compound & space group & functional & result \\
\hline
Ag2PbIrCl8 & P2/m & r2SCAN+rVV10 & EFG V$_{zz}$ (Pb) 20.6 ×10²¹ V/m²; electric field gradient asymmetry η at the lead nucleus 0.24 \\
BaAu6Sn8 & R-3 & r²SCAN & EFG V$_{zz}$ (Ba) -4.67 ×10²¹ V/m²; electric field gradient asymmetry η at the barium nucleus 0.00; Ba quadrupolar coupling constant C$_Q$ (absolute value) 26.6 MHz; maximum barium nuclear quadrupole resonance (NQR) frequency 13.3 MHz \\
C$_{12}$H$_{18}$N$_2$S$_4$ & P2$_1$/c, no. 14 & r2SCAN+rVV10 & EFG V$_{zz}$ (N) -7.28 ×10²¹ V/m²; electric field gradient asymmetry η at the nitrogen nucleus 0.23; N quadrupolar coupling constant C$_Q$ (absolute value) 3.60 MHz; maximum nitrogen nuclear quadrupole resonance (NQR) frequency 2.91 MHz \\
Fe$_5$Mo$_2$SiB$_2$ & P4/mbm, no. 127 & r²SCAN & EFG V$_{zz}$ (Mo) 7.99 ×10²¹ V/m²; electric field gradient asymmetry η at the molybdenum nucleus 0.75; Mo quadrupolar coupling constant C$_Q$ (absolute value) 4.25 MHz; maximum molybdenum nuclear quadrupole resonance (NQR) frequency 1.17 MHz; EFG V$_{zz}$ (Si) 1.63 ×10²¹ V/m²; electric field gradient asymmetry η at the silicon nucleus 0.00 \\
AlAg$_2$CaS$_4$ & I$\bar{4}$2m, no. 121 & r²SCAN & EFG V$_{zz}$ (Al) -0.08 ×10²¹ V/m²; electric field gradient asymmetry η at the aluminum nucleus 0.00; Al quadrupolar coupling constant C$_Q$ (absolute value) 0.298 MHz; maximum aluminum nuclear quadrupole resonance (NQR) frequency 0.089 MHz; EFG V$_{zz}$ (S) -8.08 ×10²¹ V/m²; electric field gradient asymmetry η at the sulfur nucleus 0.91 \\
RuMnLaCaO$_6$ & Pc, no. 7 & r2SCAN+U & EFG V$_{zz}$ (Ru) 1.56 ×10²¹ V/m²; electric field gradient asymmetry η at the ruthenium nucleus 0.37; Ru quadrupolar coupling constant C$_Q$ (absolute value) 17.3 MHz; maximum ruthenium nuclear quadrupole resonance (NQR) frequency 5.07 MHz \\
ZnPdNiMg & I$\bar{4}$m2, no. 119 & r²SCAN & EFG V$_{zz}$ (Zn) -1.65 ×10²¹ V/m²; electric field gradient asymmetry η at the zinc nucleus 0.00; Zn quadrupolar coupling constant C$_Q$ (absolute value) 4.88 MHz; maximum zinc nuclear quadrupole resonance (NQR) frequency 1.46 MHz \\
Sr2Pd6AuGe & C2/m & r²SCAN & EFG V$_{zz}$ (Sr) 1.28 ×10²¹ V/m²; electric field gradient asymmetry η at the strontium nucleus 0.05; Sr quadrupolar coupling constant C$_Q$ (absolute value) 9.46 MHz; maximum strontium nuclear quadrupole resonance (NQR) frequency 1.58 MHz; EFG V$_{zz}$ (Ge) -12.6 ×10²¹ V/m²; electric field gradient asymmetry η at the germanium nucleus 0.25 \\
Ti$_4$MgS$_8$ & R$\bar{3}$m, no. 166 & r²SCAN & EFG V$_{zz}$ (Mg) -0.23 ×10²¹ V/m²; electric field gradient asymmetry η at the magnesium nucleus 0.00; Mg quadrupolar coupling constant C$_Q$ (absolute value) 1.13 MHz; maximum magnesium nuclear quadrupole resonance (NQR) frequency 0.339 MHz \\
Sn$_2$Pd$_7$SrP$_2$ & C2/m, no. 12 & r²SCAN & EFG V$_{zz}$ (Sr) 5.71 ×10²¹ V/m²; electric field gradient asymmetry η at the strontium nucleus 0.80; Sr quadrupolar coupling constant C$_Q$ (absolute value) 42.1 MHz; maximum strontium nuclear quadrupole resonance (NQR) frequency 6.64 MHz; EFG V$_{zz}$ (Sn) -15.2 ×10²¹ V/m²; electric field gradient asymmetry η at the tin nucleus 0.02 \\
Y$_8$P$_3$Te$_3$S & R$\bar{3}$m, no. 166 & r2SCAN+rVV10 & EFG V$_{zz}$ (P) -0.51 ×10²¹ V/m²; electric field gradient asymmetry η at the phosphorus nucleus 0.49; EFG V$_{zz}$ (Te) -3.58 ×10²¹ V/m²; electric field gradient asymmetry η at the tellurium nucleus 0.78; EFG V$_{zz}$ (S) -0.37 ×10²¹ V/m²; electric field gradient asymmetry η at the sulfur nucleus 0.00 \\
C$_{10}$H$_{21}$ClN$_2$O & P2$_1$, no. 4 & r2SCAN+rVV10 & EFG V$_{zz}$ (O) -15.2 ×10²¹ V/m²; electric field gradient asymmetry η at the oxygen nucleus 0.22; O quadrupolar coupling constant C$_Q$ (absolute value) 9.42 MHz; maximum oxygen nuclear quadrupole resonance (NQR) frequency 2.80 MHz; EFG V$_{zz}$ (Cl) 2.60 ×10²¹ V/m²; electric field gradient asymmetry η at the chlorine nucleus 0.15 \\
Mn8Ga4CN3 & P-3m1 & r²SCAN & EFG V$_{zz}$ (C) 0.44 ×10²¹ V/m²; electric field gradient asymmetry η at the carbon nucleus 0.52 \\
GaZn$_2$AgO$_4$ & I$\bar{4}$2m, no. 121 & r²SCAN & EFG V$_{zz}$ (Ag) 4.61 ×10²¹ V/m²; electric field gradient asymmetry η at the silver nucleus 0.00; EFG V$_{zz}$ (Zn) 4.35 ×10²¹ V/m²; electric field gradient asymmetry η at the zinc nucleus 0.00; Zn quadrupolar coupling constant C$_Q$ (absolute value) 12.8 MHz; maximum zinc nuclear quadrupole resonance (NQR) frequency 3.85 MHz \\
UCu$_3$K$_2$S$_5$ & Cmcm, no. 63 & r²SCAN & EFG V$_{zz}$ (K) -0.93 ×10²¹ V/m²; electric field gradient asymmetry η at the potassium nucleus 0.14; K quadrupolar coupling constant C$_Q$ (absolute value) 1.35 MHz; maximum potassium nuclear quadrupole resonance (NQR) frequency 0.677 MHz \\
KCo$_3$FeP$_3$O$_{12}$ & Pnnm, no. 58 & r2SCAN+U & EFG V$_{zz}$ (K) 2.48 ×10²¹ V/m²; electric field gradient asymmetry η at the potassium nucleus 0.60; K quadrupolar coupling constant C$_Q$ (absolute value) 3.61 MHz; maximum potassium nuclear quadrupole resonance (NQR) frequency 1.91 MHz; EFG V$_{zz}$ (Fe) 16.7 ×10²¹ V/m²; electric field gradient asymmetry η at the iron nucleus 0.88 \\
Yb2Ge2O7 & Fd-3m & r²SCAN & EFG V$_{zz}$ (Ge) 1.87 ×10²¹ V/m²; electric field gradient asymmetry η at the germanium nucleus 0.00; Ge quadrupolar coupling constant C$_Q$ (absolute value) 8.87 MHz; maximum germanium nuclear quadrupole resonance (NQR) frequency 1.48 MHz \\
VTaP & P$\bar{6}$2m, no. 189 & r²SCAN & EFG V$_{zz}$ (Ta) 14.2 ×10²¹ V/m²; electric field gradient asymmetry η at the tantalum nucleus 0.49; Ta quadrupolar coupling constant C$_Q$ (absolute value) 1085 MHz; maximum tantalum nuclear quadrupole resonance (NQR) frequency 227 MHz; EFG V$_{zz}$ (V) 1.20 ×10²¹ V/m²; electric field gradient asymmetry η at the vanadium nucleus 0.49 \\
MgV$_2$O$_{10}$P$_2$ & C2, no. 5 & r2SCAN+U & EFG V$_{zz}$ (Mg) -0.85 ×10²¹ V/m²; electric field gradient asymmetry η at the magnesium nucleus 0.49; Mg quadrupolar coupling constant C$_Q$ (absolute value) 4.10 MHz; maximum magnesium nuclear quadrupole resonance (NQR) frequency 1.18 MHz; EFG V$_{zz}$ (V) 11.3 ×10²¹ V/m²; electric field gradient asymmetry η at the vanadium nucleus 0.14 \\
AgPtBaSb$_2$ & P4/nmm, no. 129 & r2SCAN+rVV10 & EFG V$_{zz}$ (Ba) 3.54 ×10²¹ V/m²; electric field gradient asymmetry η at the barium nucleus 0.00; Ba quadrupolar coupling constant C$_Q$ (absolute value) 20.2 MHz; maximum barium nuclear quadrupole resonance (NQR) frequency 10.1 MHz; EFG V$_{zz}$ (Ag) -1.95 ×10²¹ V/m²; electric field gradient asymmetry η at the silver nucleus 0.01 \\
Ga$_2$PtRhSr & I$\bar{4}$m2, no. 119 & r²SCAN & EFG V$_{zz}$ (Sr) -7.03 ×10²¹ V/m²; electric field gradient asymmetry η at the strontium nucleus 0.00; Sr quadrupolar coupling constant C$_Q$ (absolute value) 51.8 MHz; maximum strontium nuclear quadrupole resonance (NQR) frequency 8.63 MHz; electric field gradient asymmetry η at the rhodium nucleus 0.00 \\
monoclinic CsLaSiSe4 & P21, no. 4 & r2SCAN+rVV10 & EFG V$_{zz}$ (Cs) 5.67 ×10²¹ V/m²; electric field gradient asymmetry η at the cesium nucleus 0.42; Cs quadrupolar coupling constant C$_Q$ (absolute value) 0.470 MHz; maximum cesium nuclear quadrupole resonance (NQR) frequency 0.099 MHz; EFG V$_{zz}$ (La) -6.99 ×10²¹ V/m²; electric field gradient asymmetry η at the lanthanum nucleus 0.51 \\
BaF$_3$ & R$\bar{3}$m, no. 166 & r²SCAN & EFG V$_{zz}$ (Ba) 6.74 ×10²¹ V/m²; electric field gradient asymmetry η at the barium nucleus 0.01; Ba quadrupolar coupling constant C$_Q$ (absolute value) 38.4 MHz; maximum barium nuclear quadrupole resonance (NQR) frequency 19.2 MHz \\
Mg6Ga5Sn & Cmmm & r²SCAN & EFG V$_{zz}$ (Sn) -8.12 ×10²¹ V/m²; electric field gradient asymmetry η at the tin nucleus 0.28 \\